| crystal | symmetry | method | E_form [eV per atom] | measured |
|---|---|---|---|---|
| CuAlO2 | Pna21 | MACE-MPA-0 (machine-learned potential) | -2.02 | - |
| CaSb4Te7 | P-3m1 | r2SCAN+rVV10 | -0.41 | - |
| KAgZrF6 | P312 | HSE06 | -3.14 | - |
| BaSrTiF6 | Pbcn | r2SCAN+U | -3.87 | - |
| C4H4ON2S | P-1 | r2SCAN+rVV10 | -0.24 | - |
| hcp Pr | - | r2SCAN | 0.03 | - |
| Al2TeSe | R3m | r2SCAN+rVV10 | -0.59 | - |
| LaIrCo2 | C2/m | vdW-DF-cx | -0.12 | - |
| MgAl2S4 | R-3m | HSE06+D3 | -1.34 | - |
| CaPbO3 | Pnma | r2SCAN | -1.95 | - |
| CsOH | Cmc21 | rev-vdW-DF2 | -1.39 | CsOH (Cmcm): formation enthalpy -416.2 kJ/mol, or -1.438 eV/atom (298.15 K) |
| Sr4Al5Ga | Amm2 | SG4 | -0.20 | - |